Sr8P5H [I-4]
functional: r²SCAN+rVV10
conduction-band effective mass parallel to the ab plane: 2.6 m0
conduction-band effective mass along c: 1.4 m0

C4H3NO4S4 [P21/c]
functional: r²SCAN+rVV10
electron effective mass along the a axis: 1.1 m0
effective electron mass along c*: 13 m0

Y2Si(PO4)2(P2O7) [P21212]
functional: DFT-r2SCAN
electron mass parallel to the b-axis: 0.54 m0
electron effective mass along the a axis: 0.57 m0
conduction-band effective mass along c: 0.58 m0

CaMn4O13Sr6 [P21]
functional: r²SCAN+U
effective mass of electrons at an angle of 14° to the crystallographic c axis: 7.6 m0
electron effective mass m* along a direction tilted 14° from the reciprocal axis a*: 44 m0

C22H14N2 [P-1]
functional: r²SCAN+rVV10
electron mass 13° off the [111] direction: 1.2 m0
electron effective mass at 13° from the b axis: 2.4 m0
electron mass 16° off the [10−1] direction: 4.5 m0

KNaS3Zr [C2/c]
functional: r²SCAN+rVV10
electron mass 6° off the [10−1] direction: 0.74 m0
electron mass 4° off the [101] direction: 1.8 m0
electron mass parallel to the b-axis: 2.4 m0

BaU2S5 [P21/c]
functional: DFT-r2SCAN
effective mass of electrons at an angle of 6° to the crystallographic c axis: 5.6 m0
electron mass parallel to the b-axis: 16 m0

KZnGaCl4 [P21/m]
functional: r²SCAN+rVV10
electron mass 5° off the [10−1] direction: 0.54 m0
electron mass parallel to the b-axis: 0.84 m0
electron mass 10° off the [101] direction: 1.2 m0

cesium manganese chloride [R-3m]
functional: r²SCAN+U+rVV10
conduction-band effective mass parallel to the ab plane: 6.2 m0

Ag2Cl6LiSb [R3]
functional: DFT-r2SCAN
conduction-band effective mass parallel to the ab plane: 1.1 m0
conduction-band effective mass along c: 4.0 m0

alpha-vanadium pentoxide
functional: r²SCAN+rVV10
electron effective mass along the a axis: 1.7 m0
electron mass parallel to the b-axis: 3.7 m0
conduction-band effective mass along c: 5.7 m0

Cd2TeSe [P3m1]
functional: r²SCAN+rVV10
conduction-band effective mass parallel to the ab plane: 0.11 m0
conduction-band effective mass along c: 0.10 m0

AgF6Mg [P-1]
functional: DFT-r2SCAN
electron mass 14° off the [10−1] direction: 6.8 m0
electron mass 6° off the [011] direction: 13 m0

CdH3I3S [Pm]
functional: r²SCAN+rVV10
electron mass parallel to the b-axis: 0.22 m0
effective mass of electrons at an angle of 7° to the crystallographic c axis: 0.32 m0
electron effective mass m* along a direction tilted 7° from the reciprocal axis a*: 0.44 m0

HfCl4 [P2/c]
functional: r²SCAN+rVV10
conduction-band effective mass along c: 2.0 m0
electron mass parallel to the b-axis: 4.5 m0
electron effective mass m* parallel to the reciprocal axis a*: 5.4 m0

Rb2Se3Ti [P-1]
functional: r²SCAN+rVV10
electron effective mass m_e* at 2° from a: 3.4 m0
electron mass 3° off the [01−1] direction: 44 m0

Cs2Rb3AtO6 [C2/m]
functional: DFT-r2SCAN
m_e* (3° from c*): 0.70 m0
electron mass parallel to the b-axis: 0.83 m0
electron effective mass m_e* at 3° from a: 0.85 m0

BaTiTeO6 [P312]
functional: DFT-r2SCAN
conduction-band effective mass parallel to the ab plane: 0.69 m0
conduction-band effective mass along c: 3.8 m0

C6H14Cl2MnN2O4 [P21]
functional: r²SCAN+rVV10
electron mass 12° off the [10−1] direction: 9.6 m0
electron mass 3° off the [101] direction: 18 m0

CH10BN3 [I41/amd]
functional: r²SCAN+rVV10
conduction-band effective mass parallel to the ab plane: 2.6 m0

Ba2BiO9ScTi2 [Cmmm]
functional: DFT-r2SCAN
electron effective mass along the a axis: 0.41 m0
conduction-band effective mass along c: 0.84 m0
electron mass parallel to the b-axis: 3.8 m0

Mn6NaO24P7 [P21/m]
functional: r²SCAN+U
electron effective mass along the a axis: 0.49 m0
effective electron mass along c*: 0.51 m0
electron mass parallel to the b-axis: 0.53 m0

CsSbCl4 [C2/m]
functional: r²SCAN+rVV10
electron mass parallel to the b-axis: 0.78 m0
m_e* (21° from c*): 2.3 m0
electron mass 6° off the [10−1] direction: 11 m0

AsO4Ti [Cm]
functional: r²SCAN+U
electron mass parallel to the b-axis: 3.7 m0
electron effective mass m_e* at 3° from a: 4.1 m0
m_e* (3° from c*): 27 m0